First-principles data

PbMnO₃ (P2/c) by HSE06 -> theoretical band gap in one spin channel 1.85 eV
BiCu₂F₆ (C2/m) by HSE06 -> theoretical band gap in one spin channel 4.90 eV
K₂V₃MoF₁₂ (R3̄m) by HSE06 -> theoretical band gap in one spin channel 8.38 eV
HoCu3Mn4O12 (Im-3) by HSE06 (remark: 4f levels left out) -> theoretical band gap in one spin channel 3.35 eV